First-principles data

* Ta2Ru3Pt2 (C2/m), 99Ru Mössbauer spectrum: r2SCAN meta-GGA mean isomer shift against Ru metal -0.08 mm/s
* LiRu3O8 (P21/c), 99Ru Mössbauer spectrum: r2SCAN meta-GGA mean isomer shift against Ru metal 0.04 mm/s
* Y₂VRu₃ (Cmmm, orthorhombic), 99Ru Mössbauer spectroscopy: r2SCAN meta-GGA mean isomer shift against Ru metal -0.10 mm/s
* TaRu2 (Cmmm), 99Ru Mössbauer spectrum: r2SCAN meta-GGA mean isomer shift against Ru metal 0.03 mm/s
* V₂MoRu₃ (P4/mmm, tetragonal), 99Ru Mössbauer spectroscopy: r2SCAN meta-GGA mean isomer shift against Ru metal 0.09 mm/s
* NbRu₄Ga₃ (Pmmm, orthorhombic), 99Ru Mössbauer spectroscopy: r2SCAN meta-GGA mean isomer shift against Ru metal -0.47 mm/s
* MgHf5Ru6 (Immm), 99Ru Mössbauer spectrum: r2SCAN meta-GGA mean isomer shift against Ru metal -0.14 mm/s